Ba3LaWAs5 (No. 2)
functional: r²SCAN
cell volume: 657.8 Å³
number of atoms in the cell: 20
volume per atom: 32.89 Å³

SrAgCu (P-6m2)
functional: PET-OMAD-S (machine-learned potential)
cell volume: 70.43 Å³
number of formula units Z: 1
volume per atom: 23.48 Å³

B2NSb (R3m)
functional: MACE-MPA-0 (machine-learned potential)
remark: doubtful: it relaxed to a cell whose proportions differ from the given one's by over 8%
volume of the unit cell (hexagonal axes, 12 atoms): 134.5 Å³
volume per atom: 11.21 Å³

BaSrTi2O6 (No. 225)
functional: rSCAN
unit cell volume: 493.7 Å³
number of atoms in the cell: 40

TiSSe (No. 187)
functional: optB88-vdW
unit cell volume: 126.0 Å³
number of atoms in the cell: 6

BeMgSi2P4 (No. 82)
functional: PET-MAD-S 1.6 (machine-learned potential)
volume of the unit cell: 302.0 Å³
number of formula units Z: 2

Ti2PS2 (No. 12)
functional: BEEF-vdW
volume of the conventional unit cell (Z = 2): 187.0 Å³
volume per atom: 18.70 Å³

MgZnO2 (No. 160)
functional: PBEsol
unit-cell volume (hexagonal axes): 142.3 Å³
number of formula units Z: 3

Ir7Rh2 (P-31m)
functional: PET-MAD-S 1.6 (machine-learned potential)
unit-cell volume (Z = 1): 127.4 Å³

TlPb2Ta3O10 (No. 63)
functional: r²SCAN
conventional cell volume: 882.6 Å³
number of atoms in the cell: 64
volume per atom: 13.79 Å³

Ni3TeO6 (No. 146)
functional: LDA
unit-cell volume (hexagonal axes, 30 atoms): 294.9 Å³

LiOH·H2O (Cm)
functional: r2SCAN+rVV10
unit cell volume: 266.4 Å³
number of formula units Z: 6
volume per atom: 7.400 Å³

CaY2SnN (P4/mmm)
functional: vdW-DF3-opt2
unit cell volume: 109.1 Å³
number of formula units Z: 1

Ta6NiPt3 (No. 38)
functional: PET-OMat-S (machine-learned potential)
volume of the unit cell (20 atoms): 336.2 Å³

TaW2MoC4 (No. 38)
functional: PBEsol
cell volume (Z = 2): 168.3 Å³
volume per atom: 10.52 Å³

Lu2Bi2Hf3S12 (P1)
functional: r2SCAN+rVV10
cell volume: 462.3 Å³
number of formula units Z: 1

BeZnS2 (No. 115)
functional: PBEsol
unit cell volume (4 atoms): 66.18 Å³

La4Zn2In (No. 166)
functional: PBEsol
conventional cell volume (hexagonal axes, 21 atoms): 592.0 Å³

defect pyrochlore AgSbO3
functional: AM05
unit cell volume: 1097 Å³
number of atoms in the cell: 80
volume per atom: 13.71 Å³

TaWRu (P3m1)
functional: PBE
unit cell volume (Z = 1): 48.71 Å³

Ba2MgPd (No. 160)
functional: r2SCAN+rVV10
unit cell volume (hexagonal axes, 12 atoms): 482.0 Å³
volume per atom: 40.17 Å³

FePdNi4 (No. 12)
functional: EAM (force field)
unit cell volume (12 atoms): 141.3 Å³

Ge2TcO6 (No. 162)
functional: r²SCAN
unit cell volume: 88.29 Å³
number of formula units Z: 1
volume per atom: 9.810 Å³

LiAg2Al (No. 225)
functional: PET-MAD-S 1.6 (machine-learned potential)
unit-cell volume (Z = 4): 249.1 Å³

YPt2Al2 (No. 129)
functional: r²SCAN
cell volume V: 181.8 Å³
number of formula units Z: 2

HfPtSi (F-43m)
functional: LDA
cell volume (Z = 4): 216.2 Å³

Se (No. 152)
functional: LDA
unit-cell volume (3 atoms): 68.77 Å³

AlB2-type YB2
functional: PBEsol
conventional cell volume (3 atoms): 35.48 Å³
volume per atom: 11.83 Å³

CdTl2Te4 (No. 82)
functional: PET-OMAD-S (machine-learned potential)
cell volume V (Z = 2): 490.2 Å³
volume per atom: 35.01 Å³

CaLaO2 (No. 166)
functional: r²SCAN
unit cell volume (hexagonal axes, Z = 3): 185.0 Å³

Sn2GeSi5 (No. 6)
functional: PBEsol
volume of the unit cell: 192.5 Å³
number of formula units Z: 1
volume per atom: 24.06 Å³

CdHgZnSe3 (Imm2)
functional: PBE
conventional cell volume: 337.7 Å³
number of formula units Z: 2